Computed values

[DFT-r2SCAN] BaGaSbO5 (C2/c), (100) surface, ending in O over O and BaGaSbO, from the bulk band edges: surface EA = 4.00 eV
[r²SCAN+rVV10] Cs2KAcBr6 (P21/c): magnitude of the K quadrupole coupling constant = 0.790 MHz, maximum potassium nuclear quadrupole resonance (NQR) frequency = 0.401 MHz, actinium electric field gradient (Vzz) = 3.74 ×10²¹ V/m², ηQ(Ac) = 0.18
[DFT-r2SCAN] fcc Cu: density of states within about 0.4 eV of the Fermi energy = 0.283 states/eV per atom
[r²SCAN+rVV10] TeI4 (C2/c): D_calc = 5.09 g/cm3, cohesive energy Ec = 1.79 eV/atom [experimental value: TeI4 (phase not stated): density 5.05 g/cm³ (288 K)]
[r²SCAN+rVV10] LaYTe2 (R3m): orbital-resolved DOS at EF for La 5d (eV⁻¹ per La atom) = 0.61, orbital-resolved DOS at EF for La 4f (eV⁻¹ per La atom) = 0.13, orbital-resolved DOS at EF for Y 4d (eV⁻¹ per Y atom) = 0.51, orbital-resolved DOS at EF for Te 5s (eV⁻¹ per Te atom) = 0.004, orbital-resolved DOS at EF for Te 5p (eV⁻¹ per Te atom) = 0.033
[r²SCAN+rVV10] InPSe2S2 (P-1): D_calc = 4.13 g/cm3, cohesive energy Ec = 3.35 eV/atom
[DFT-r2SCAN] TiW2 (P-3m1): CIELAB lightness = 78, a* = 1, b* coordinate in CIELAB colour space = 2, CIELAB chroma = 2
[DFT-r2SCAN] Ag2Al (Cmmm), +0.5% uniaxial strain along [010]: density of states within about 0.2 eV of the Fermi energy = 0.244 states/eV per atom, strain energy Es = 0.176 meV atom⁻¹, σ (uniaxial, tension positive) = 0.429 GPa
[DFT-r2SCAN] W2CrPdN (P4/mmm): V/N = 12.9 Å³/atom
[DFT-r2SCAN] Na2Sr2MoO6 (C2/m): electron effective mass for density of states calculations = 2.3 m_0, electron effective density of states (Nc) at room temperature = 8.9e+19 cm⁻³, energy separation between the two lowest conduction bands = 0.19 eV, mh* = 8.3 m_0, mh* (DOS) = 10 m_0, effective density of states for holes at room temperature = 8e+20 cm⁻³
[PET-OMAD-S (machine-learned potential)] BeZn3Se3Te (Pmm2): minimum optical phonon frequency ω_min at the Γ point (imaginary modes negative) = 49.02 1/cm
[DFT-PBEsol] CaPd2Sn (R-3m) (remark: without LO-TO splitting): highest optical phonon frequency at Γ = 228 1/cm